First-principles data

compound	symmetry	method	surface energy of the most stable facet and termination [J m-2]	work function Φ for the most stable facet and termination [eV]
BaNb₂CO₃	I4/mmm, No. 139	r2SCAN	0.55	1.13